Computed values

When CrCuS2 (space group R3m, #160) is calculated with MACE-MPA-0 (machine-learned potential), the volume of the conventional unit cell (hexagonal axes) is 199.9 Å³ and the number of formula units Z is 3.